Simulation summary

BiScO3 (space group C2/c), Bi on Sc's site, site 4c at 0.25 0.25 0, in the growth that favours it most by r²SCAN with HSE06 band edges (remark: further charges may be stable) => defect formation energy at the valence band maximum (q = +2) -2.50 eV
SrSn2Cl6·5H2O (space group C2/c, No. 15), vacant O site, 4e site (0, 0.22, 0.25), in equilibrium with the decomposition products of the host by r²SCAN+rVV10 with HSE06 band edges (remark: further charges may be stable) => defect formation energy at the valence band maximum (q = +2) -1.35 eV, defect formation energy at the valence band maximum (q = 0) 0.91 eV